compound; space group; case; theory; remark; result
MgPd5Zn4; P4/mmm; -; r²SCAN; -; "Pd 4d contribution to N(EF) in states per eV per Pd atom 0.11; Zn 3d contribution to N(EF) in states per eV per Zn atom 0.006"
MoWS4; P-3m1; Fe substitutional on W (FeW); r²SCAN+rVV10 with HSE06 band edges; further charges may be stable; free-to-bound emission linewidth at room temperature (electron capture in charge state 0) 0.33 eV